Computed values

Calculations on Mg₂Cu₃Ga (P6₃/mmc) with r²SCAN yield an energy above the convex hull of 0.0 meV/atom, a crystal binding energy relative to isolated atoms of 3.23 eV per atom, a density of states at the Fermi energy of 0.25 per eV per atom, a bare Sommerfeld coefficient of 3.54 mJ/(mol K²) and a crystal density of 5.90 g cm⁻³.
With r²SCAN, we obtain for Sc6Pt5 (Immm) an energy above the convex hull of 26 meV/atom, a crystal binding energy relative to isolated atoms of 6.00 eV per atom, a density of states at the Fermi energy of 0.54 per eV per atom, a bare Sommerfeld coefficient of 14.1 mJ/(mol K²), a crystal density of 9.98 g cm⁻³ and a spin-orbit-corrected formation energy per atom of -1.203 eV per atom.
With r²SCAN, we obtain for RhGa3 (P42/mnm) an energy above the convex hull of 16 meV/atom, a crystal binding energy relative to isolated atoms of 3.92 eV per atom, a density of states at the Fermi energy of 0.16 per eV per atom, a bare Sommerfeld coefficient of 1.48 mJ/(mol K²) and a crystal density of 7.50 g cm⁻³.
Calculations on UPu₂Cl₈ (C2/m) with r2SCAN+rVV10 yield an energy above the convex hull of 52 meV/atom, a crystal binding energy relative to isolated atoms of 4.57 eV per atom, a density of states at the Fermi energy of 0.83 per eV per atom, a bare Sommerfeld coefficient of 21.6 mJ/(mol K²) and a crystal density of 6.33 g cm⁻³.
Calculations on Ta4V3 (P6/mmm) with r²SCAN yield an energy above the convex hull of 48 meV/atom, a crystal binding energy relative to isolated atoms of 6.59 eV per atom, a density of states at the Fermi energy of 1.01 per eV per atom, a bare Sommerfeld coefficient of 16.66 mJ/(mol K²), a crystal density of 12.87 g cm⁻³ and a spin-orbit-corrected formation energy per atom of -0.051 eV per atom.
With r²SCAN, we obtain for Cu2ZnSnSe2S2 (Fmm2) a S_vib at 50 K of 37.6 J/(mol K), a S_vib at 100 K of 103.2 J/(mol K), a S_vib at 200 K of 208.8 J/(mol K), a S_vib at 298 K of 280.8 J/(mol K), a S_vib at 600 K of 415.2 J/(mol K) and a S_vib at 1000 K of 516.0 J/(mol K).
With r²SCAN, we obtain for Ta3C2 (P-3m1) an energy above the convex hull of 24 meV/atom, a crystal binding energy relative to isolated atoms of 8.51 eV per atom, a density of states at the Fermi energy of 0.27 per eV per atom, a bare Sommerfeld coefficient of 3.15 mJ/(mol K²), a crystal density of 14.75 g cm⁻³ and a spin-orbit-corrected formation energy per atom of -0.691 eV per atom.
With r2SCAN+rVV10, we obtain for amorphous La40Al38Ge22 oxide (remark: a learned potential made the glass) a phonon contribution to the entropy at 300 K of 2.39 k_B per atom and a zero-point energy of 72.1 meV/atom.
With r²SCAN, we obtain for Np₂CmO₆ (P3̄m1) an energy above the convex hull of 21 meV/atom, a crystal binding energy relative to isolated atoms of 6.83 eV per atom, a density of states at the Fermi energy of 0.60 per eV per atom, a bare Sommerfeld coefficient of 1.70 ×10⁻⁴ k_B/K per atom, a crystal density of 11.32 g cm⁻³ and a total magnetization of 12 μB per formula unit.
Calculations on LaAg₆In₆ (Immm) with r²SCAN yield an energy above the convex hull of 0.0 meV/atom, a crystal binding energy relative to isolated atoms of 2.98 eV per atom, a density of states at the Fermi energy of 0.26 per eV per atom, a bare Sommerfeld coefficient of 8.1 mJ/(mol K²) and a crystal density of 8.85 g cm⁻³.
Calculations on VSn₄ (Im3̄m) with r²SCAN yield an energy above the convex hull of 81 meV/atom, a crystal binding energy relative to isolated atoms of 3.51 eV per atom, a density of states at the Fermi energy of 0.38 per eV per atom, a bare Sommerfeld coefficient of 4.45 mJ/(mol K²), a crystal density of 6.83 g cm⁻³ and a spin-orbit-corrected formation energy per atom of 0.031 eV per atom.
With GGA-PBEsol, we obtain for half-Heusler ScPtBi an orientation-averaged linear thermal expansion coefficient αL(300 K) of 9.414 ppm/°C, a macroscopic Grüneisen parameter at 300 K of 1.755, a molar heat capacity at constant pressure and 300 K of 72.75 J/(mol K) and an entropy (298.15 K) of 114.81 J/(mol K).